DFT results

r2SCAN gives Na2KH2F (Amm2) a hole mass (harmonic mean over directions) of 1.696 m_e, a highest zone-centre vibration of the computed cell of 925.6 cm⁻¹ and an energy of mixing from K3H2F and Na3H2F in the I4/mmm structure of 45.38 meV/atom.